{"compound": "Ti2Ag5Au", "space_group": "Cmmm", "method": "LDA", "remark": "another spin order may be lower", "magnetic moment [μB per formula unit]": 0.64}
{"compound": "Mo3S3I", "space_group": "R-3", "method": "r²SCAN", "magnetic moment [μB per formula unit]": 0.74}
{"compound": "Ba4CaS5", "space_group": "R-3m", "method": "r²SCAN+rVV10", "magnetic moment [μB per formula unit]": 0.00}
{"compound": "MnCu2Ti2F14", "space_group": "Cm", "method": "r²SCAN", "remark": "another spin order may be lower", "magnetic moment [μB per formula unit]": 5.00}
{"compound": "MoVSe2Te2", "space_group": "P3m1", "method": "LAK", "remark": "another spin order may be lower", "magnetic moment [μB per formula unit]": 0.99}
{"compound": "Ca2Fe2ZnSn6", "space_group": "Cmcm", "method": "GGA-PBE", "magnetic moment [μB per formula unit]": 0.00}
{"compound": "C15 ZrCo2", "space_group": "Fd-3m", "method": "MS2", "magnetic moment [μB per formula unit]": 1.75}
{"compound": "VSn2PtS8", "space_group": "P2/m", "method": "vdW-DF2", "remark": "another spin order may be lower", "magnetic moment [μB per formula unit]": 1.07}
{"compound": "BaCuCoAs2", "space_group": "F222", "method": "GGA-PBE", "magnetic moment [μB per formula unit]": 0.00}
{"compound": "LiCu2B3S6", "space_group": "I-42d", "method": "r²SCAN+rVV10", "magnetic moment [μB per formula unit]": 0.00}
{"compound": "gadolinium borate", "space_group": "P21/c", "method": "r²SCAN+rVV10", "magnetic moment [μB per formula unit]": 0.00}
{"compound": "CuNiO2", "space_group": "C2/c", "method": "r²SCAN", "remark": "other calculations of this phase find no net moment", "magnetic moment [μB per formula unit]": 1.0}
{"compound": "Mn4AuC2As", "space_group": "P-6m2", "method": "GGA-PBEsol", "remark": "other calculations of this phase find no net moment", "magnetic moment [μB per formula unit]": 8.09}
{"compound": "Pa2UAl", "space_group": "P42/mmc", "method": "r²SCAN", "magnetic moment [μB per formula unit]": 0.00}
{"compound": "CuV3O8", "space_group": "Cm", "method": "r²SCAN", "magnetic moment [μB per formula unit]": 0.00}
{"compound": "YAu8Sc7S16", "space_group": "R-3m", "method": "r²SCANh", "magnetic moment [μB per formula unit]": 0.00}
{"compound": "Fe9Pt2Ni", "space_group": "P4/mmm", "method": "r²SCAN", "remark": "another spin order may be lower", "magnetic moment [μB per formula unit]": 27.68}
{"compound": "MnFeSc2O6", "space_group": "Pc", "method": "r²SCAN", "magnetic moment [μB per formula unit]": 0.00}
{"compound": "CsYHf2O6", "space_group": "P-4", "method": "r²SCAN0", "magnetic moment [μB per formula unit]": 0.00}
{"compound": "Cs3Cu2HgCl9", "space_group": "P-3m1", "method": "r²SCAN+rVV10", "magnetic moment [μB per formula unit]": 0.00}
{"compound": "Na2Ag4S3", "space_group": "C2/m", "method": "r²SCAN", "magnetic moment [μB per formula unit]": 0.00}
{"compound": "RbPtIr2O6", "space_group": "Cmmm", "method": "r²SCAN", "magnetic moment [μB per formula unit]": 0.00}
{"compound": "bismuth selenochloride", "space_group": "Pnma", "method": "r²SCAN+rVV10", "magnetic moment [μB per formula unit]": 0.00}
{"compound": "TiMnIrAl", "space_group": "I-4m2", "method": "r²SCAN", "magnetic moment [μB per formula unit]": 0.00}